Ti3Cu2Al4 [C2/m, monoclinic] by PET-OMAD-S (machine-learned potential) → cell volume 266.9 Å³, number of formula units Z 2
ScGaSe2Te [R3m, rhombohedral] by PBE+D3(BJ) → cell volume (hexagonal axes) 363.5 Å³, number of formula units Z 3, volume per atom 24.23 Å³
BaTa2O6 [C2/m] by DFT (r2SCAN) → cell volume 283.0 Å³, number of atoms in the cell 18, volume per atom 15.72 Å³
Zn15CrHf16O48 [P1, triclinic] by DFT (r2SCAN) → cell volume 940.8 Å³, number of atoms in the cell 80, volume per atom 11.76 Å³
CaPbTl2Se2I2 [R3m] by rev-vdW-DF2 → cell volume (hexagonal axes) 827.3 Å³, number of atoms in the cell 24, volume per atom 34.47 Å³
VTa2Nb2 [P-1, triclinic] by DFT (PBEsol) → cell volume (5 atoms) 83.67 Å³
Ca4Gd4Ti4Ta3NbO28 [P2/m] by DFT (r2SCAN) → cell volume 544.7 Å³, number of formula units Z 1, volume per atom 12.38 Å³
CsTl(HF2)2 [I422, tetragonal] by DFT (r2SCAN) → cell volume (Z = 2) 269.1 Å³